{"compound": "Hg3In4Cl4", "space_group": "Amm2", "method": "r2SCAN with spin–orbit coupling", "spin-splitting energy ΔE (VB) [meV]": 15, "spin-orbit-induced spin splitting in the conduction band [meV]": 8}
{"compound": "Rb2NbOF5", "space_group": "I4mm", "method": "r2SCAN with spin–orbit coupling", "spin-splitting energy ΔE (VB) [meV]": 3, "spin-orbit-induced spin splitting in the conduction band [meV]": 0.00}
{"compound": "Li2HfTeO6", "space_group": "R3", "method": "r2SCAN with spin–orbit coupling", "spin-splitting energy ΔE (VB) [meV]": 6, "spin-orbit-induced spin splitting in the conduction band [meV]": 0.00}
{"compound": "Cs3LaBi2S6", "space_group": "C2/m", "method": "r2SCAN with spin–orbit coupling", "spin-splitting energy ΔE (VB) [meV]": 0.00, "valence-band spin-splitting coefficient α [eV Å]": 0.00, "spin-orbit-induced spin splitting in the conduction band [meV]": 0.00, "spin-splitting coefficient α for conduction electrons [eV Å]": 0.00}
{"compound": "CuRhS2", "space_group": "P2_1/m", "method": "r2SCAN with spin–orbit coupling", "spin-splitting energy ΔE (VB) [meV]": 0.00, "valence-band spin-splitting coefficient α [eV Å]": 0.00, "spin-orbit-induced spin splitting in the conduction band [meV]": 0.00, "spin-splitting coefficient α for conduction electrons [eV Å]": 0.00}
{"compound": "Ba2InGaS5", "space_group": "Cmc2_1", "method": "r2SCAN with spin–orbit coupling", "spin-splitting energy ΔE (VB) [meV]": 0.00, "spin-orbit-induced spin splitting in the conduction band [meV]": 0.00}
{"compound": "Ca2TiGeO6", "space_group": "P4/mmm", "method": "r2SCAN with spin–orbit coupling", "spin-splitting energy ΔE (VB) [meV]": 0.00, "valence-band spin-splitting coefficient α [eV Å]": 0.00, "spin-orbit-induced spin splitting in the conduction band [meV]": 0.00, "spin-splitting coefficient α for conduction electrons [eV Å]": 0.00}
{"compound": "CsAcO2", "space_group": "R-3m", "method": "r2SCAN with spin–orbit coupling", "spin-splitting energy ΔE (VB) [meV]": 0.00, "valence-band spin-splitting coefficient α [eV Å]": 0.00, "spin-orbit-induced spin splitting in the conduction band [meV]": 0.00, "spin-splitting coefficient α for conduction electrons [eV Å]": 0.00}
{"compound": "Ca3TeO6", "space_group": "R-3", "method": "r2SCAN with spin–orbit coupling", "spin-splitting energy ΔE (VB) [meV]": 0.00, "valence-band spin-splitting coefficient α [eV Å]": 0.00, "spin-orbit-induced spin splitting in the conduction band [meV]": 0.00, "spin-splitting coefficient α for conduction electrons [eV Å]": 0.00}
{"compound": "YScWO6", "space_group": "P-31c", "method": "r2SCAN with spin–orbit coupling", "spin-splitting energy ΔE (VB) [meV]": 0.00, "valence-band spin-splitting coefficient α [eV Å]": 0.00, "spin-orbit-induced spin splitting in the conduction band [meV]": 0.00, "spin-splitting coefficient α for conduction electrons [eV Å]": 0.00}
{"compound": "Li5CuS3", "space_group": "C2/c", "method": "r2SCAN with spin–orbit coupling", "spin-splitting energy ΔE (VB) [meV]": 0.00, "valence-band spin-splitting coefficient α [eV Å]": 0.00, "spin-orbit-induced spin splitting in the conduction band [meV]": 0.00, "spin-splitting coefficient α for conduction electrons [eV Å]": 0.00}
{"compound": "Ca2LaTaN4", "space_group": "Pmn2_1", "method": "r2SCAN with spin–orbit coupling", "spin-splitting energy ΔE (VB) [meV]": 17, "valence-band spin-splitting coefficient α [eV Å]": 0.26, "spin-orbit-induced spin splitting in the conduction band [meV]": 0.00}
{"compound": "Ra(OH)2·H2O", "space_group": "Pmc2_1", "method": "r2SCAN with spin–orbit coupling", "spin-splitting energy ΔE (VB) [meV]": 17, "valence-band spin-splitting coefficient α [eV Å]": 0.26, "spin-orbit-induced spin splitting in the conduction band [meV]": 1, "spin-splitting coefficient α for conduction electrons [eV Å]": 0.11}
{"compound": "BiCdSe2Cl", "space_group": "C2/m", "method": "r2SCAN with spin–orbit coupling", "spin-splitting energy ΔE (VB) [meV]": 0.00, "valence-band spin-splitting coefficient α [eV Å]": 0.00, "spin-orbit-induced spin splitting in the conduction band [meV]": 0.00, "spin-splitting coefficient α for conduction electrons [eV Å]": 0.00}
{"compound": "KCu2Sc3Se6", "space_group": "C2/m", "method": "r2SCAN with spin–orbit coupling", "spin-splitting energy ΔE (VB) [meV]": 0.00, "valence-band spin-splitting coefficient α [eV Å]": 0.00, "spin-orbit-induced spin splitting in the conduction band [meV]": 0.00, "spin-splitting coefficient α for conduction electrons [eV Å]": 0.00}
{"compound": "C16H16F3NO4", "space_group": "P-1", "method": "r2SCAN with spin–orbit coupling", "spin-splitting energy ΔE (VB) [meV]": 0.00, "valence-band spin-splitting coefficient α [eV Å]": 0.00, "spin-orbit-induced spin splitting in the conduction band [meV]": 0.00, "spin-splitting coefficient α for conduction electrons [eV Å]": 0.00}
{"compound": "Ca3SiO4Cl2", "space_group": "P2_1/c", "method": "r2SCAN with spin–orbit coupling", "spin-splitting energy ΔE (VB) [meV]": 0.00, "valence-band spin-splitting coefficient α [eV Å]": 0.00, "spin-orbit-induced spin splitting in the conduction band [meV]": 0.00, "spin-splitting coefficient α for conduction electrons [eV Å]": 0.00}
{"compound": "MoO2Br2", "space_group": "Cc", "method": "r2SCAN with spin–orbit coupling", "spin-splitting energy ΔE (VB) [meV]": 34, "valence-band spin-splitting coefficient α [eV Å]": 0.26, "spin-orbit-induced spin splitting in the conduction band [meV]": 31, "spin-splitting coefficient α for conduction electrons [eV Å]": 0.24}
{"compound": "CsInSnCl6", "space_group": "P312", "method": "r2SCAN with spin–orbit coupling", "spin-splitting energy ΔE (VB) [meV]": 12, "spin-orbit-induced spin splitting in the conduction band [meV]": 0.00}
{"compound": "Rb2La2CeO6", "space_group": "C2/m", "method": "r2SCAN with spin–orbit coupling", "spin-splitting energy ΔE (VB) [meV]": 0.00, "valence-band spin-splitting coefficient α [eV Å]": 0.00, "spin-orbit-induced spin splitting in the conduction band [meV]": 0.00, "spin-splitting coefficient α for conduction electrons [eV Å]": 0.00}
{"compound": "C10H14ClN5O4", "space_group": "P21/m", "method": "r2SCAN with spin–orbit coupling", "spin-splitting energy ΔE (VB) [meV]": 0.00, "valence-band spin-splitting coefficient α [eV Å]": 0.00, "spin-orbit-induced spin splitting in the conduction band [meV]": 0.00, "spin-splitting coefficient α for conduction electrons [eV Å]": 0.00}
{"compound": "CsKVS3", "space_group": "C2/m", "method": "r2SCAN with spin–orbit coupling", "spin-splitting energy ΔE (VB) [meV]": 0.00, "valence-band spin-splitting coefficient α [eV Å]": 0.00, "spin-orbit-induced spin splitting in the conduction band [meV]": 0.00, "spin-splitting coefficient α for conduction electrons [eV Å]": 0.00}
{"compound": "Tl2HfO3", "space_group": "P21/m", "method": "r2SCAN with spin–orbit coupling", "spin-splitting energy ΔE (VB) [meV]": 0.00, "valence-band spin-splitting coefficient α [eV Å]": 0.00, "spin-orbit-induced spin splitting in the conduction band [meV]": 0.00, "spin-splitting coefficient α for conduction electrons [eV Å]": 0.00}
{"compound": "SrSiN2", "space_group": "I-42d", "method": "r2SCAN with spin–orbit coupling", "spin-splitting energy ΔE (VB) [meV]": 0.00, "spin-orbit-induced spin splitting in the conduction band [meV]": 1}